| crystal | symmetry | theory | result |
|---|---|---|---|
| BiZrTe2 | P2_1/m | r²SCAN+rVV10 | unit cell volume (Z = 2) 276.1 Å³; volume per atom 34.51 Å³ |
| Sc6Sn2O | P-3m1 | r²SCAN | unit cell volume (Z = 1) 179.2 Å³; volume per atom 19.91 Å³ |
| CaPo | Fm-3m | r²SCAN+rVV10 | unit cell volume (Z = 4) 275.0 Å³; volume per atom 34.37 Å³ |
| BiSbNb2O8 | Cm | r²SCAN | unit cell volume 334.5 Å³; number of formula units Z 2 |